Calculated properties

crystal, symmetry, system, functional, total magnetic moment per atom [μB/atom]
tetragonal HfCu, P4mm, -, r2SCAN, 0.00
tetragonal K2UO4, I4/mmm, -, r2SCAN, 0.00
monoclinic Ti13Mn5Cu6O4, C2/m, -, r2SCAN, 0.27
orthorhombic SnWO4, Ama2, -, r2SCANh, 0.00
rhombohedral BiCuTe2, R3m, -, HSE06, 0.00
trigonal BiMgF6, P-31c, -, r2SCAN, 0.00
cubic BiCu3O4, Pm-3n, -, r2SCAN, 0.00
Ca2FeMoO6, P21/c, "(010) surface, 5.5 Å film", PBEsol, 0.40